Simulation summary

With PBEsol, we obtain for WMoO₅ [Amm2] a volume of the conventional unit cell of 183.2 Å³ and a number of formula units Z of 2. Calculations on Na₂HOCl [P2₁/m] with PBEsol yield a volume of the conventional unit cell (10 atoms) of 150.2 Å³. With r2SCAN, we obtain for CdPt₂Li [P4/mmm] a volume of the conventional unit cell of 59.52 Å³ and a number of atoms in the cell of 4. Calculations on α-diplatinum silicide with r2SCAN yield a volume of the conventional unit cell of 92.69 Å³, a number of formula units Z of 2 and a volume per atom of 15.45 Å³. With PBE+D3(BJ), we obtain for epsilon-indium monoselenide a volume of the conventional unit cell of 234.4 Å³ and a number of atoms in the cell of 8. Calculations on cubic perovskite barium germanate with r2SCAN yield a volume of the conventional unit cell of 60.10 Å³ and a number of atoms in the cell of 5. Calculations on Sn₂VSe₆ [R-3] with rVV10 (remark: not the ground state; doubtful) yield a volume of the conventional unit cell (hexagonal axes) of 673.4 Å³ and a number of formula units Z of 3. Calculations on Al₂Ti₆As [P-62m] with PET-OMAD-S (machine-learned potential) yield a volume of the conventional unit cell of 146.4 Å³ and a number of formula units Z of 1. Calculations on InScN2 [P3m1] with PBEsol yield a volume of the conventional unit cell of 231.6 Å³ and a number of formula units Z of 4. Calculations on CdSr₂As₂ [Cmc2₁] with HSE06 yield a volume of the conventional unit cell (20 atoms) of 581.8 Å³ and a volume per atom of 29.09 Å³. With vdW-DF-C09, we obtain for AgCd [Pm-3m] a volume of the conventional unit cell of 36.21 Å³, a number of atoms in the cell of 2 and a volume per atom of 18.10 Å³. Calculations on Rb3InSe3 [C2/m] with r2SCAN+rVV10 yield a volume of the conventional unit cell (28 atoms) of 1035 Å³.